Computed values

| crystal | space group | case | method | remark | result | measured |
|---|---|---|---|---|---|---|
| MgAl2Se4 | P-42m | - | PBEsol | - | long-wavelength refractive index (mean over directions) 2.390; birefringence (extraordinary less ordinary index) -0.084 | - |
| Fe2PdAl3 | P-3m1 | - | LDA | - | density of states within about 0.4 eV of the Fermi level 0.799 states/eV per atom | - |
| Rb2LiAlBr6 (rubidium lithium aluminum bromide) | P-3m1 | - | r²SCAN+rVV10 | - | energy above hull 13 meV/atom; cohesive energy 3.28 eV/atom; density 3.91 g/cm³ | - |
| Ta2RuN3 (tantalum ruthenium nitride) | P-62m | (10-10) slab, d_slab = 4.4 Å | HSE06 | - | density of states within about 0.2 eV of the Fermi level 0.507 states/eV per atom | - |
| SrMg5 | P6/mmm | - | SevenNet-l3i5 (machine-learned potential) | - | volume 28.0 Å³ per atom | - |
| PbSnC4N2H16I6 | P1 | - | optB86b-vdW | - | net moment 0.00 μB per atom | - |
| CaIrO3-type magnesium metasilicate | - | - | WC | - | calculated smallest direct gap 4.741 eV | MgSiO3 (enstatite, Pbca): band gap = 8.8 eV (300 K, normal-incidence specular reflectance) |
| Li4Sc3TaS8 (lithium scandium tantalum sulfide) | R-3m | - | r²SCAN | - | energy of formation -1.79 eV per atom | - |
| K3AcNp2S6 (potassium actinium neptunium sulfide) | C2/m | - | r²SCAN+rVV10 | - | hole mass (along a) 1.2 m_e; hole mass (along b) 1.3 m_e; hole mass (normal to the ab plane) 13 m_e | - |
| NiB | P63/mmc | - | PET-OMat-S (machine-learned potential) | - | lowest optical phonon at the zone centre (negative if imaginary) 200.7 cm⁻¹ | - |
| RbNaTeBr6 | P312 | - | PET-MAD-S 1.6 (machine-learned potential) | - | lowest optical phonon at the zone centre (negative if imaginary) 13.60 cm⁻¹ | - |
| MgMo3Co4Ge4 (magnesium molybdenum cobalt germanide) | P-43m | (110) slab, spin-paired calculation | r²SCAN+rVV10 | - | surface energy 2.64 J/m² | - |
| HfNiGe (hafnium nickel germanide) | P63mc | (10-10) slab, d_slab = 3.5 Å | PBEsol | - | surface energy 2.28 J/m² | - |
| SrZnGaN (strontium zinc gallium nitride) | P4/nmm | - | SCAN | doubtful | density of states within about 0.2 eV of the Fermi level 0.263 states/eV per atom | - |
| NaSrYCl6 (sodium strontium yttrium chloride) | P-31c | - | r²SCAN+rVV10 | - | electrons per atom (filled shells, Y 4d) 1.6; electrons per atom (filled shells, Cl 3p) 5.6; band centre from the valence band top (filled shells, Cl 3p) -1.21 eV | - |
| BaZn2GaSi (barium zinc gallium silicide) | I4mm | - | r²SCAN | - | lowest optical phonon at the zone centre (negative if imaginary) 78.39 cm⁻¹ | - |